{"compound": "TlSbF6", "space_group": "R-3m, no. 166", "method": "DFT-HSE06", "conventional cell volume (hexagonal axes, 24 atoms) [Å³]": 440.2}
{"compound": "PbCsBr2Cl", "space_group": "P4/mmm, no. 123", "method": "DFT-PBE", "cell volume V (5 atoms) [Å³]": 207.4}
{"compound": "CuCo", "space_group": "P63/mmc, no. 194", "method": "DFT-PBEsol", "volume of the conventional unit cell (Z = 2) [Å³]": 43.54}
{"compound": "SiSn", "space_group": "R-3m, no. 166", "method": "TPSS", "volume of the unit cell (hexagonal axes, 12 atoms) [Å³]": 331.8}
{"compound": "Cr3NiAg2Se8", "space_group": "R-3m, no. 166", "method": "DFT-r2SCAN", "volume of the conventional unit cell (hexagonal axes) [Å³]": 893.3, "number of atoms in the cell": 42}
{"compound": "BaIn2Ge2As2", "space_group": "Cmcm", "method": "r2SCAN+rVV10", "unit cell volume (28 atoms) [Å³]": 785.1, "volume per atom [Å³]": 28.04}
{"compound": "MoWMgCuO8", "space_group": "P-1, no. 2", "method": "DFT-r2SCAN", "unit cell volume [Å³]": 262.6, "number of atoms in the cell": 24}
{"compound": "Na4AsI", "space_group": "I41/amd, no. 141", "method": "DFT-r2SCAN", "unit cell volume [Å³]": 740.2, "number of formula units Z": 4}